First-principles data

Compound, Symmetry, Theory, Unit cell volume (24 atoms) [Å³], Volume per atom [Å³]
Lu1 Pd6 Sc3 Y2, No. 71, vdW-DF2, 505.5, 21.06